First-principles data

- Sc8C3OSe4 in R-3m: r2SCAN unscreened plasma energy of free electrons 3.22 eV, least unscreened plasma energy over polarisations 2.46 eV, lowest plasmon 1.14 eV, width of clear window above plasmon 0.29 eV, sunlight absorbed by an opaque piece 65 %, daylight through a 10 nm film 43 %
- Ti3Au2Ga3 in Immm: r2SCAN unscreened plasma energy of free electrons 2.98 eV, least unscreened plasma energy over polarisations 2.44 eV, lowest plasmon 13.77 eV, sunlight absorbed by an opaque piece 43 %, daylight through a 10 nm film 21 %, width of hyperbolic range 0.00 eV
- TiMoGe4 in C2/m: r2SCAN unscreened plasma energy of free electrons 4.68 eV, least unscreened plasma energy over polarisations 3.58 eV, lowest plasmon 19.27 eV, sunlight absorbed by an opaque piece 43 %, daylight through a 10 nm film 18 %, width of hyperbolic range 0.00 eV
- Y3HgCd3Ga2 in P-62m: r2SCAN unscreened plasma energy of free electrons 2.83 eV, least unscreened plasma energy over polarisations 2.48 eV, lowest plasmon 11.58 eV, sunlight absorbed by an opaque piece 45 %, daylight through a 10 nm film 18 %, width of hyperbolic range 0.00 eV
- Nb5SnGe2 in I4/mcm: r2SCAN unscreened plasma energy of free electrons 3.65 eV, least unscreened plasma energy over polarisations 3.40 eV, lowest plasmon 19.44 eV, sunlight absorbed by an opaque piece 44 %, daylight through a 10 nm film 26 %, width of hyperbolic range 0.00 eV
- Ca4Rh3H12 in Im-3m: r2SCAN unscreened plasma energy of free electrons 4.76 eV, lowest plasmon 2.37 eV, width of clear window above plasmon 0.95 eV, plasmonic quality −ε1/ε2 at 633 nm 3.1, sunlight absorbed by an opaque piece 35 %, daylight through a 10 nm film 92 %
- FeIr6Ga in P4/mmm: r2SCAN unscreened plasma energy of free electrons 5.08 eV, least unscreened plasma energy over polarisations 4.71 eV, plasmonic quality −ε1/ε2 at 633 nm 0.33, sunlight absorbed by an opaque piece 28 %, daylight through a 10 nm film 10 %, width of hyperbolic range 0.00 eV
- LaPt2Ag2 in I4/mmm: r2SCAN unscreened plasma energy of free electrons 4.37 eV, least unscreened plasma energy over polarisations 4.16 eV, lowest plasmon 8.97 eV, sunlight absorbed by an opaque piece 47 %, daylight through a 10 nm film 28 %, width of hyperbolic range 0.00 eV
- Ca2YCu9 in P6_3/mmc: r2SCAN unscreened plasma energy of free electrons 3.69 eV, least unscreened plasma energy over polarisations 3.47 eV, lowest plasmon 8.92 eV, plasmonic quality −ε1/ε2 at 633 nm 0.94, sunlight absorbed by an opaque piece 28 %, daylight through a 10 nm film 39 %
- ScPS in P4/nmm: r2SCAN unscreened plasma energy of free electrons 4.99 eV, least unscreened plasma energy over polarisations 0.49 eV, lowest plasmon 1.55 eV, width of clear window above plasmon 0.00 eV, sunlight absorbed by an opaque piece 49 %, daylight through a 10 nm film 32 %
- Mg4Pt15Zn in P4/mmm: r2SCAN unscreened plasma energy of free electrons 5.85 eV, least unscreened plasma energy over polarisations 5.42 eV, lowest plasmon 20.19 eV, plasmonic quality −ε1/ε2 at 633 nm 0.32, sunlight absorbed by an opaque piece 30 %, daylight through a 10 nm film 16 %
- Ag6Au2Ga in C2/m: r2SCAN unscreened plasma energy of free electrons 7.18 eV, least unscreened plasma energy over polarisations 6.79 eV, plasmonic quality −ε1/ε2 at 633 nm 1.9, sunlight absorbed by an opaque piece 20 %, daylight through a 10 nm film 38 %, width of hyperbolic range 0.00 eV
- Ta2Mo in Cmcm: r2SCAN unscreened plasma energy of free electrons 6.59 eV, least unscreened plasma energy over polarisations 5.47 eV, lowest plasmon 14.88 eV, plasmonic quality −ε1/ε2 at 633 nm 0.04, sunlight absorbed by an opaque piece 35 %, daylight through a 10 nm film 21 %
- Nb2C (diniobium carbide) in P-3m1: r2SCAN unscreened plasma energy of free electrons 3.17 eV, least unscreened plasma energy over polarisations 3.09 eV, sunlight absorbed by an opaque piece 45 %, daylight through a 10 nm film 20 %, mean interband ε2 from 800 to 2500 nm 38
- Ba2PdPt4Sb3 in P-4m2: r2SCAN unscreened plasma energy of free electrons 3.86 eV, least unscreened plasma energy over polarisations 2.91 eV, lowest plasmon 12.16 eV, sunlight absorbed by an opaque piece 48 %, daylight through a 10 nm film 30 %, width of hyperbolic range 0.00 eV
- SrCaCuGe3 in Fmmm: r2SCAN unscreened plasma energy of free electrons 1.99 eV, least unscreened plasma energy over polarisations 1.50 eV, lowest plasmon 13.37 eV, sunlight absorbed by an opaque piece 57 %, daylight through a 10 nm film 23 %, width of hyperbolic range 0.00 eV
- Nb2CoNi3 in P6_3/mmc: r2SCAN unscreened plasma energy of free electrons 2.92 eV, lowest plasmon 17.10 eV, plasmonic quality −ε1/ε2 at 633 nm 0.33, sunlight absorbed by an opaque piece 33 %, daylight through a 10 nm film 16 %, width of hyperbolic range 0.00 eV
- Cu2AsTe4 in P-42m: r²SCAN+rVV10 unscreened plasma energy of free electrons 2.88 eV, least unscreened plasma energy over polarisations 2.59 eV, lowest plasmon 16.12 eV, sunlight absorbed by an opaque piece 55 %, daylight through a 10 nm film 44 %, width of hyperbolic range 0.00 eV
- Nb4Rh in Fmmm: r2SCAN unscreened plasma energy of free electrons 5.86 eV, least unscreened plasma energy over polarisations 4.74 eV, lowest plasmon 10.71 eV, plasmonic quality −ε1/ε2 at 633 nm 0.49, sunlight absorbed by an opaque piece 30 %, daylight through a 10 nm film 21 %
- Fe6CoPd in R-3m: r2SCAN unscreened plasma energy of free electrons 5.83 eV, lowest plasmon 8.63 eV, plasmonic quality −ε1/ε2 at 633 nm 0.19, sunlight absorbed by an opaque piece 35 %, daylight through a 10 nm film 22 %, width of hyperbolic range 0.00 eV
- Sc4Pd15In in P4/mmm: r2SCAN unscreened plasma energy of free electrons 3.93 eV, least unscreened plasma energy over polarisations 3.11 eV, lowest plasmon 8.98 eV, sunlight absorbed by an opaque piece 44 %, daylight through a 10 nm film 12 %, width of hyperbolic range 0.00 eV
- CoRu in Pmma: r2SCAN unscreened plasma energy of free electrons 5.01 eV, least unscreened plasma energy over polarisations 4.29 eV, lowest plasmon 10.36 eV, plasmonic quality −ε1/ε2 at 633 nm 0.25, sunlight absorbed by an opaque piece 27 %, daylight through a 10 nm film 8 %
- CaLaNi6Pd2B2 in P6/mmm: r2SCAN unscreened plasma energy of free electrons 3.13 eV, least unscreened plasma energy over polarisations 2.28 eV, lowest plasmon 8.84 eV, sunlight absorbed by an opaque piece 40 %, daylight through a 10 nm film 22 %, width of hyperbolic range 0.00 eV
- Co3Cu in R-3m: r2SCAN unscreened plasma energy of free electrons 7.14 eV, least unscreened plasma energy over polarisations 6.57 eV, lowest plasmon 11.86 eV, plasmonic quality −ε1/ε2 at 633 nm 0.51, sunlight absorbed by an opaque piece 30 %, daylight through a 10 nm film 23 %